Computed values

formula	space group	case	functional	remark	cleavage energy E<sub>cl</sub> [J m⁻²]
Nb2CS2	R-3m	sheet, 1 layer	r2SCAN+D3(BJ)	-	0.50
hexagonal WSeTe	P6<sub>3</sub>mc, No. 186	two-dimensional crystal, 4 layers	PET-OMAD-S+D3(BJ) (machine-learned potential)	-	1.07
orthorhombic ZrTe<sub>5</sub>	Cmcm, No. 63	two-dimensional crystal, 1 layer	PET-OMat-S+D3(BJ) (machine-learned potential)	-	0.34
Td-WTe<sub>2</sub>	-	two-dimensional crystal, 2 layers	PBE+D3(BJ)	-	0.58
MnFeCl4	C2/m	sheet, 2 layers	LDA	-	0.22
VS2	P-3m1	sheet, 2 layers	PBE+D3(BJ)	-	0.64
trigonal Pb<sub>3</sub>SiC<sub>2</sub>	P3m1, No. 156	two-dimensional crystal, 2 layers	rev-vdW-DF2	doubtful	0.46
monoclinic ordered BiSbSe<sub>0.5</sub>Te<sub>2.5</sub>	Pm, No. 6	two-dimensional crystal, 1 layer	PBE+D3(BJ)	-	0.43